Calculated properties

Compound  Symmetry  Theory  Unscreened Drude plasma frequency ħω_p [eV]  Lowest-energy plasmon [eV]  Plasmonic figure of merit −ε′/ε″ at 633 nm  α$_s$ (opaque sample) [%]  Luminous transmittance of a 10 nm thick film [%]  Absorptive part ε$_2$ of the interband dielectric function averaged from 800 to 2500 nm
Ga17Al12  I-43m  r²SCAN  6.40  14.36  2.9  8  8  157